* Cu2Al intermetallic (space group Immm, orthorhombic): PBEsol mean density of states in a window of roughly ±0.2 eV centred on EF 0.240 states/eV per atom, Fermi-surface average of vF 10.35 10⁵ m/s, G_Hill 44.54 GPa, Young's modulus E in the Hill approximation 121.1 GPa, VRH Poisson's ratio 0.360, speed of sound (longitudinal, polycrystalline) 5.410 km/s
* Sr3Ag9Ga2 intermetallic (space group Immm, orthorhombic): r2SCAN CIE 1976 lightness 88, CIELAB a* -1, color parameter b* 2, CIELAB chroma C* 3
* SrZn2AlGe (space group Imm2): r2SCAN shear modulus G 50.0 GPa, Young's modulus of elasticity 119 GPa, Poisson's ratio (μ) 0.19, density ρ 5.26 g/cm³, bulk modulus (K) 63.4 GPa, universal anisotropy 0.11
* MnRuGe (manganese ruthenium germanide) (space group P-62m, hexagonal): r²SCAN + spin-orbit coupling magnetocrystalline anisotropy constant 1.37 MJ/m³, MAE 0.37 meV per magnetic atom, magnetic anisotropy field HK 3.1 T, magnetic hardness parameter κ 1.16, theoretical maximum energy product 252 kJ/m³, magnetic polarization J (spin only) 1.13 T
* CsTiPS5 (space group P-1): r²SCAN+rVV10 E above hull 0.0 meV per atom, E_coh per atom 4.19 eV atom⁻¹, density ρ 2.94 g/cm³
* MgPt3 intermetallic (space group Pm-3m, cubic): r2SCAN N(EF) with SOC 0.98 per eV per atom, atomization energy per atom with SOC 4.88 eV atom⁻¹
* boric oxide (space group Cc, monoclinic): HSE06 calculated band gap 8.1 eV; vs experimental value: B2O3 (phase not stated): band gap 9.0 eV
* YGaI4 (yttrium gallium iodide) (space group C2/m, monoclinic): r²SCAN+rVV10 shifted to the HSE06 gap refractive index at 589 nm normal to the bc plane 2.29, refractive index nb at 589 nm 2.41, index of refraction along c at a wavelength of 589 nm 2.58
* BaMgAgAl intermetallic (space group R3m, rhombohedral): r2SCAN mean density of states in a window of roughly ±0.4 eV centred on EF 0.594 states/eV per atom
* C7H7MgNO6 (space group C2/c, monoclinic): r²SCAN and r²SCAN+rVV10 electronic dielectric constant 2.71, ionic contribution to the dielectric constant 1.83, refractive index 1.65, birefringence 0.285, below-gap reflectance 0.060, electronic part of the polarisability (αel) 17.4 Å³ per formula unit
* Mn2CuGa intermetallic (space group P4/mmm, tetragonal): r2SCAN energy gain of the FM state over the most stable alternative spin configuration -18 meV per magnetic atom
* Ca6Mg2Rh intermetallic (space group Fm-3m, cubic): r2SCAN imaginary part of the interband dielectric function at 3 eV 3.3, imaginary part of the interband dielectric function at 5 eV 2.7
* BaMg6Sn2 (space group P4/mmm), 119Sn Mössbauer spectrum: r2SCAN isomeric shift of Sn referred to CaSnO3 or SnO2 2.08 mm/s, quadrupolar splitting for Sn -1.49 mm/s, electric field gradient Vzz at Sn 18.0 ×10²¹ V/m², η of the EFG at Sn 0.00
* LaInTeSe (space group Pm): HSE06 mean In-site bond distance (CN = 3) 2.902 Å
* a-Ga40O60, substitutional molybdenum impurity at the gallium site, average over sites: r2SCAN (remark: the same calculation in HSE06 failed its lab check; a learned potential made the glass) transition level ε(3+/2+) measured from the VBM 1.18 eV, transition level ε(2+/+) measured from the VBM 1.91 eV, transition level ε(+/0) measured from the VBM 2.69 eV, transition level ε(0/-) measured from the VBM 3.62 eV
* I4mm Pb2ZrTiO6(110) [perovskite (100)] on I-42d ZnSnAs2(100): r²SCAN+rVV10 with HSE06 band edges valence band offset ΔEv (positive if lower in the substrate) -1.91 eV